Computed values

- BiPdSbO6 [P312, no. 149], hole carriers: r²SCAN + spin-orbit coupling (remark: The undoped crystal's own electrons and holes change the coefficient by 10 μV/K or more up to 10¹⁹ per cm³ at 900 K, and the second set's often at heavier doping and lower temperature too. Those values hang on the gap, and on giving electrons and holes the same relaxation time. r2SCAN usually makes a gap too narrow. HSE06 gives these bands a gap of 1.62 eV) maximum power factor divided by relaxation time at 300 K 14 ×10¹⁰ W/(m K² s), maximum power factor divided by relaxation time at 600 K 33 ×10¹⁰ W/(m K² s), maximum power factor divided by relaxation time at 900 K 43 ×10¹⁰ W/(m K² s)
- Al2SbAs [I-42d], electrons: r²SCAN + spin-orbit coupling maximum power factor divided by relaxation time at 300 K 9.5 ×10¹⁰ W/(m K² s), maximum power factor divided by relaxation time at 600 K 27 ×10¹⁰ W/(m K² s), maximum power factor divided by relaxation time at 900 K 58 ×10¹⁰ W/(m K² s)
- Al5Sb3Te3 [Pmm2, no. 25], n-type conduction: HSE06 + spin-orbit coupling maximum power factor divided by relaxation time at 300 K 15 ×10¹⁰ W/(m K² s), maximum power factor divided by relaxation time at 600 K 49 ×10¹⁰ W/(m K² s), maximum power factor divided by relaxation time at 900 K 87 ×10¹⁰ W/(m K² s)
- CaLu2O4 [Fd-3m, no. 227], n-type conduction: HSE06 + spin-orbit coupling maximum PF/τ at 900 K with a Seebeck coefficient of at least 100 μV/K in magnitude 13 ×10¹⁰ W/(m K² s)
- SmMgIn [P-62m], electrons: HSE06 maximum power factor divided by relaxation time at 300 K 1.5 ×10¹⁰ W/(m K² s), maximum power factor divided by relaxation time at 600 K 5.4 ×10¹⁰ W/(m K² s), maximum power factor divided by relaxation time at 900 K 10 ×10¹⁰ W/(m K² s)
- LaTaS4 [I41/amd, no. 141], n-type conduction: HSE06 + spin-orbit coupling maximum power factor divided by relaxation time at 300 K 3.7 ×10¹⁰ W/(m K² s), maximum power factor divided by relaxation time at 600 K 10 ×10¹⁰ W/(m K² s), maximum power factor divided by relaxation time at 900 K 19 ×10¹⁰ W/(m K² s)
- BaPd2P4 [I4/mmm, no. 139], hole carriers: r²SCAN + spin-orbit coupling (remark: The undoped crystal's own electrons and holes change the coefficient by 10 μV/K or more up to 10²¹ per cm³ at 300 K, up to 10²¹ at 600 K and up to 10²¹ at 900 K, and the second set's often at heavier doping and lower temperature too. Those values hang on the overlap, and on giving electrons and holes the same relaxation time. r2SCAN can close a real gap. HSE06 gives these bands no gap) maximum power factor divided by relaxation time at 300 K 8.7 ×10¹⁰ W/(m K² s), maximum power factor divided by relaxation time at 600 K 20 ×10¹⁰ W/(m K² s), maximum power factor divided by relaxation time at 900 K 26 ×10¹⁰ W/(m K² s)
- ordered Ba0.5Sr0.5ZrO3 [Cmmm, no. 65], hole carriers: r²SCAN + spin-orbit coupling maximum power factor divided by relaxation time at 300 K 23 ×10¹⁰ W/(m K² s), maximum power factor divided by relaxation time at 600 K 52 ×10¹⁰ W/(m K² s), maximum power factor divided by relaxation time at 900 K 71 ×10¹⁰ W/(m K² s)
- ordered Sr0.5Ca0.5F2 [R-3m, no. 166], hole carriers: HSE06 + spin-orbit coupling maximum power factor divided by relaxation time at 300 K 23 ×10¹⁰ W/(m K² s), maximum power factor divided by relaxation time at 600 K 26 ×10¹⁰ W/(m K² s), maximum power factor divided by relaxation time at 900 K 22 ×10¹⁰ W/(m K² s)
- CaSn4Te5 [Immm, no. 71], hole carriers: HSE06 + spin-orbit coupling maximum PF/τ at 300 K with a Seebeck coefficient of at least 100 μV/K in magnitude 2.4 ×10¹⁰ W/(m K² s)
- CdZnTeSe [Cc], holes: r²SCAN + spin-orbit coupling maximum power factor divided by relaxation time at 300 K 5.7 ×10¹⁰ W/(m K² s), maximum power factor divided by relaxation time at 600 K 18 ×10¹⁰ W/(m K² s), maximum power factor divided by relaxation time at 900 K 34 ×10¹⁰ W/(m K² s)
- ZrNiSi [Pnma, no. 62], n-type conduction: HSE06 + spin-orbit coupling maximum power factor divided by relaxation time at 300 K 11 ×10¹⁰ W/(m K² s), maximum power factor divided by relaxation time at 600 K 28 ×10¹⁰ W/(m K² s), maximum power factor divided by relaxation time at 900 K 38 ×10¹⁰ W/(m K² s)